First-principles data

Within DFT-PBEsol, Fe3Co4Ni5 (space group Pmm2) (+0.5% biaxial strain parallel to (001)) is found to have a density of states within about 0.4 eV of the Fermi level of 0.920 states/eV per atom, a spin polarisation near the Fermi level of -41.10 %, a largest spin moment on one atom of 2.690 μB, an energy relative to the unstrained cell of 0.423 meV/atom and a mean in-plane stress, positive in tension of 1.395 GPa.